Simulation summary

ZnThN2 [Pmmn]
functional: HSE06 hybrid DFT
unit cell volume (Z = 2): 123.9 Å³
volume per atom: 15.48 Å³